Computed values

Q: What does MACE-MPA-0 (machine-learned potential) give for Fe2GaO4 (Imma)?
A: The conventional cell volume is 317.6 Å³ and the number of formula units Z is 4.